We ran DFT (r2SCAN) on TiSnO$_{4}$ (Cm) and found that its vibrational entropy (50 K) is 4.2 J/(mol K), its vibrational entropy (100 K) is 20.4 J/(mol K), its vibrational entropy (200 K) is 62.4 J/(mol K), its vibrational entropy (298 K) is 101.4 J/(mol K), its vibrational entropy (600 K) is 189.6 J/(mol K) and its vibrational entropy (1000 K) is 262.2 J/(mol K).

We ran r²SCAN+rVV10 on K$_{3}$MoO(SH)S$_{3}$ (Pmn2$_{1}$) and found that its vibrational entropy (50 K) is 44 J/(mol K), its vibrational entropy (100 K) is 121 J/(mol K), its vibrational entropy (200 K) is 239 J/(mol K), its vibrational entropy (298 K) is 321 J/(mol K), its vibrational entropy (600 K) is 478 J/(mol K) and its vibrational entropy (1000 K) is 600 J/(mol K).

We ran DFT (r2SCAN) on NiCr3S6 (R-3) and found that its vibrational entropy (50 K) is 15 J/(mol K), its vibrational entropy (100 K) is 65 J/(mol K), its vibrational entropy (200 K) is 175 J/(mol K), its vibrational entropy (298 K) is 259 J/(mol K), its vibrational entropy (600 K) is 423 J/(mol K) and its vibrational entropy (1000 K) is 548 J/(mol K).

We ran r²SCAN+rVV10 on K$_{2}$CuNbSe$_{4}$ (Fddd) and found that its vibrational entropy (50 K) is 58.4 J/(mol K), its vibrational entropy (100 K) is 140.8 J/(mol K), its vibrational entropy (200 K) is 255.2 J/(mol K), its vibrational entropy (298 K) is 329.6 J/(mol K), its vibrational entropy (600 K) is 465.6 J/(mol K) and its vibrational entropy (1000 K) is 566.4 J/(mol K).

We ran DFT (r2SCAN) on YbHCl (P4/nmm) and found that its vibrational entropy (50 K) is 11.1 J/(mol K), its vibrational entropy (100 K) is 31.2 J/(mol K), its vibrational entropy (200 K) is 60.9 J/(mol K), its vibrational entropy (298 K) is 80.7 J/(mol K), its vibrational entropy (600 K) is 122.4 J/(mol K) and its vibrational entropy (1000 K) is 157.5 J/(mol K).

We ran DFT (r2SCAN) on CaCu5-type YCu$_{5}$ (P6/mmm) and found that its vibrational entropy (50 K) is 19.2 J/(mol K), its vibrational entropy (100 K) is 69.6 J/(mol K), its vibrational entropy (200 K) is 152.4 J/(mol K), its vibrational entropy (298 K) is 207.6 J/(mol K), its vibrational entropy (600 K) is 309.0 J/(mol K) and its vibrational entropy (1000 K) is 385.2 J/(mol K).

When BaCaCrF$_{7}$ (P2/c) is calculated with r²SCAN+U, the vibrational entropy (50 K) is 21 J/(mol K), the vibrational entropy (100 K) is 73 J/(mol K), the vibrational entropy (200 K) is 173 J/(mol K), the vibrational entropy (298 K) is 252 J/(mol K), the vibrational entropy (600 K) is 412 J/(mol K) and the vibrational entropy (1000 K) is 535 J/(mol K).

When L12 HfIr$_{3}$ is calculated with DFT (r2SCAN), the vibrational entropy (50 K) is 12.4 J/(mol K), the vibrational entropy (100 K) is 49.2 J/(mol K), the vibrational entropy (200 K) is 106.8 J/(mol K), the vibrational entropy (298 K) is 144.4 J/(mol K), the vibrational entropy (600 K) is 212.8 J/(mol K) and the vibrational entropy (1000 K) is 263.6 J/(mol K).